Calculated properties

Compound  Symmetry  Theory  Result
TaSn2S2Se4  C2/m  r2SCAN+D3(BJ)  conventional cell volume (18 atoms) 438.6 Å³
CuP4N7  Pmn21  r2SCAN meta-GGA  unit cell volume 278.4 Å³; number of atoms in the cell 24
CdSiP2  I-42d  PET-OMat-S (machine-learned potential)  cell volume 346.8 Å³; number of formula units Z 4
Mn2Rh3As  P-3m1, no. 164  r2SCAN meta-GGA  cell volume (12 atoms) 168.6 Å³; volume per atom 14.05 Å³
CoPt2Cu  P4/mmm, no. 123  DFT (PBEsol)  conventional cell volume 52.39 Å³; number of formula units Z 1; volume per atom 13.10 Å³
Ga6TeSe4S4  Pmmn, no. 59  HSE06+D3  conventional cell volume 715.8 Å³; number of atoms in the cell 30
B32 sodium thallide  -  r2SCAN meta-GGA  unit cell volume (16 atoms) 420.0 Å³; volume per atom 26.25 Å³
SmCr4Al8  I4/mmm, no. 139  DFT (PBE)  cell volume (26 atoms) 407.9 Å³; volume per atom 15.69 Å³
C5H10N2Te2  C2/c, no. 15  r2SCAN+D4  unit cell volume (76 atoms) 838.5 Å³
K2ScO6Cl  Fm-3m, no. 225  r2SCAN meta-GGA  conventional cell volume (40 atoms) 443.2 Å³
NiBe2  Cmcm  r2SCAN meta-GGA  conventional cell volume (Z = 4) 101.5 Å³
RuCuAl2  P4/mmm  DFT (PBEsol)  volume of the unit cell (4 atoms) 52.27 Å³
BaMg2Sb2  P-3m1, no. 164  r2SCAN meta-GGA  conventional cell volume 162.8 Å³; number of formula units Z 1
Li2BeF4  R-3  LAK  unit cell volume (hexagonal axes) 1338 Å³; number of formula units Z 18
Sc6PtSe2  P-62m, no. 189  HSE06 hybrid DFT  volume of the unit cell 182.0 Å³; number of atoms in the cell 9
potassium cuprate(III)  Pmmm, no. 47  r2SCAN+U  unit-cell volume (4 atoms) 56.16 Å³